Computed values

* Nb2NiPt9 (P4/mmm): r2SCAN orbital-resolved DOS at EF for Nb 4d (eV⁻¹ per Nb atom) 0.27, orbital-resolved DOS at EF for Ni 3d (eV⁻¹ per Ni atom) 1.53, orbital-resolved DOS at EF for Pt 5d (eV⁻¹ per Pt atom) 0.37